Calculated properties

We ran hybrid DFT (HSE06) on Ba2FeO3 (space group Immm) and found that its cell volume V (12 atoms) is 209.7 Å³.
When cubic MgHfNi$_4$ (space group F$\bar{4}$3m, No. 216) is calculated with DFT (r2SCAN), the cell volume V is 311.3 Å³ and the number of atoms in the cell is 24.
When Pd4Ag3Ga (space group I4/mmm) is calculated with DFT (r2SCAN), the cell volume V is 250.0 Å³ and the number of formula units Z is 2.
We ran DFT (r2SCAN) on LaNbSi (space group P4/nmm) and found that its cell volume V is 140.4 Å³ and its number of formula units Z is 2.
When cubic K$_2$SiF$_6$ (space group Fm$\bar{3}$m, No. 225) is calculated with DFT-LDA, the cell volume V is 469.8 Å³ and the number of formula units Z is 4.
When monoclinic As$_2$S$_3$ (space group C2/m, No. 12) is calculated with r2SCAN+rVV10, the cell volume V is 435.6 Å³ and the number of formula units Z is 4.
We ran r2SCAN+rVV10 on monoclinic K$_3$H$_2$I$_3$ (space group C2/m, No. 12) and found that its cell volume V (16 atoms) is 587.5 Å³ and its volume per atom is 36.72 Å³.
We ran DFT (r2SCAN) on monoclinic BaSc$_8$SnSb$_2$Te$_7$ (space group P2/m, No. 10) and found that its cell volume V is 556.7 Å³ and its number of formula units Z is 1.